According to r²SCAN, Sc₂Pt₄Si₃ [Cmce] has a scandium electric field gradient (Vzz) of -2.03 ×10²¹ V/m², an EFG asymmetry parameter η at the Sc site of 0.30, a magnitude of the Sc quadrupole coupling constant of 10.8 MHz and a highest nuclear quadrupole resonance frequency of scandium of 2.30 MHz.
At the r2SCAN+rVV10 level, TlErMgBr₆ [P3̄1c] shows a thallium electric field gradient (Vzz) of -2.10 ×10²¹ V/m², an EFG asymmetry parameter η at the Tl site of 0.00, a magnesium electric field gradient (Vzz) of -0.114 ×10²¹ V/m², an EFG asymmetry parameter η at the Mg site of 0.00, a magnitude of the Mg quadrupole coupling constant of 0.549 MHz and a highest nuclear quadrupole resonance frequency of magnesium of 0.165 MHz.